Simulation summary

Q: What does PBEsol give for Mg<sub>5</sub>HfAg<sub>4</sub> (P4/mmm, No. 123)?
A: The unit-cell volume (10 atoms) is 183.8 Å³ and the volume per atom is 18.38 Å³.

Task: estimate the HSE06 result for Hf<sub>3</sub>VP<sub>4</sub> (P3m1, No. 156) (remark: doubtful).
Answer: unit-cell volume (8 atoms) 139.2 Å³ and volume per atom 17.40 Å³

Task: estimate the PET-OMAD-S (machine-learned potential) result for ZrAu<sub>2</sub>Al (Fm-3m, No. 225).
Answer: unit-cell volume 282.9 Å³ and number of atoms in the cell 16

Task: estimate the r²SCAN result for Sc<sub>2</sub>Rh<sub>2</sub>In (P4/mbm, No. 127).
Answer: unit-cell volume 181.6 Å³, number of atoms in the cell 10 and volume per atom 18.16 Å³

Task: estimate the r2SCAN+rVV10 result for ErMo(CN)8·4H2O (#129).
Answer: unit-cell volume 828.0 Å³, number of formula units Z 2 and volume per atom 13.80 Å³

Task: estimate the r²SCAN result for MgW<sub>2</sub>N<sub>4</sub> (R-3m, No. 166).
Answer: unit-cell volume (hexagonal axes, Z = 3) 201.8 Å³

Task: estimate the PBEsol result for NiAs-type PtBi.
Answer: unit-cell volume (Z = 2) 90.29 Å³ and volume per atom 22.57 Å³

Task: estimate the PET-OMAD-S (machine-learned potential) result for tetragonal HfO<sub>2</sub>.
Answer: unit-cell volume (Z = 2) 65.19 Å³

Task: estimate the WC result for GaAlAs2 (Pmc21).
Answer: unit-cell volume 186.0 Å³ and number of atoms in the cell 8

Q: What does PBEsol give for RaMg<sub>2</sub>SeS<sub>2</sub> (Immm, No. 71)?
A: The unit-cell volume (12 atoms) is 291.9 Å³.

Q: What does r²SCAN give for Sc(ClO<sub>2</sub>)<sub>3</sub> (R32, No. 155)?
A: The unit-cell volume (hexagonal axes, 30 atoms) is 661.5 Å³ and the volume per atom is 22.05 Å³.

Q: What does PET-OMat-S+D3(BJ) (machine-learned potential) give for γ-In<sub>2</sub>S<sub>3</sub> (P-3m1, No. 164)?
A: The unit-cell volume (Z = 1) is 111.4 Å³.

Task: estimate the PBEsol result for Ag<sub>2</sub>HgSiS<sub>2</sub>Se<sub>2</sub> (C2, No. 5).
Answer: unit-cell volume (16 atoms) 371.5 Å³

Q: What does PBE give for α-AlPO<sub>4</sub>?
A: The unit-cell volume (Z = 3) is 247.7 Å³ and the volume per atom is 13.76 Å³.

Task: estimate the PBEsol result for SmNaO<sub>2</sub> (R-3m, No. 166).
Answer: unit-cell volume (hexagonal axes) 213.5 Å³ and number of atoms in the cell 12

Q: What does HSE06 give for ordered Hf<sub>0.25</sub>Ti<sub>2.75</sub>N<sub>4</sub> (Pm, No. 6)?
A: The unit-cell volume is 279.7 Å³ and the number of atoms in the cell is 28.

Task: estimate the SCAN+rVV10 result for SbInS<sub>3</sub> (R3c, No. 161).
Answer: unit-cell volume (hexagonal axes) 732.0 Å³, number of atoms in the cell 30 and volume per atom 24.40 Å³

Task: estimate the PET-OMAD-S (machine-learned potential) result for ordered Sn<sub>0.375</sub>Ge<sub>0.625</sub> (Cm, No. 8).
Answer: unit-cell volume 433.1 Å³ and number of atoms in the cell 16

Task: estimate the r2SCAN+rVV10 result for ErOCl (R-3m, No. 166).
Answer: unit-cell volume (hexagonal axes, 18 atoms) 333.2 Å³ and volume per atom 18.51 Å³

Task: estimate the r²SCAN result for LiAlWO5 (Cc).
Answer: unit-cell volume (32 atoms) 372.5 Å³

Q: What does PBEsol give for YAu3 (Pmmn)?
A: The unit-cell volume is 153.2 Å³, the number of atoms in the cell is 8 and the volume per atom is 19.14 Å³.

Q: What does r²SCAN give for Zr<sub>2</sub>Co<sub>2</sub>Zn (C2/m, No. 12)?
A: The unit-cell volume (Z = 2) is 155.9 Å³.

Q: What does rVV10 give for ZrFeH (Pmma, No. 51)?
A: The unit-cell volume (6 atoms) is 70.64 Å³.

Q: What does r²SCAN give for Pd<sub>3</sub>Cu<sub>4</sub> (Fmmm, No. 69)?
A: The unit-cell volume is 364.4 Å³ and the number of atoms in the cell is 28.